Computed values

With DFT (r2SCAN), we obtain for Sr3Sc4O9 (R3) (remark: signs depend on the cell's orientation) an electronic contribution to the Pockels coefficient r33 of -0.17 pm/V, an electronic contribution to the Pockels coefficient r11 of 0.21 pm/V, an electronic contribution to the Pockels coefficient r13 of 0.07 pm/V, an electronic contribution to the Pockels coefficient r22 of 0.08 pm/V, an electronic contribution to the Pockels coefficient r41 of 0.00 pm/V and an electronic contribution to the Pockels coefficient r51 of 0.07 pm/V.

With r2SCAN and r2SCAN+rVV10, we obtain for Al₂TeSe₂ (I4₁md) (remark: signs depend on the cell's orientation) an electronic contribution to the Pockels coefficient r33 of -0.57 pm/V, an electronic contribution to the Pockels coefficient r51 of 0.09 pm/V and an electronic contribution to the Pockels coefficient r13 of 0.09 pm/V.

Calculations on Mg3CdSe4 (P-43m) with r2SCAN and r2SCAN+rVV10 (remark: signs depend on the cell's orientation) yield an electronic contribution to the Pockels coefficient r41 of -1.30 pm/V.

Calculations on BaCa₂In₆O₁₂ (P-6) with DFT (r2SCAN) (remark: signs depend on the cell's orientation) yield an electronic contribution to the Pockels coefficient r22 of 0.16 pm/V and an electronic contribution to the Pockels coefficient r11 of -0.04 pm/V.